First-principles data

Within r²SCAN+U, a random alloy of Fe0.75Al0.25F3 [R-3c] is found to have a mean absolute spin magnetic moment within Fe atomic spheres of 4.08 μ_B.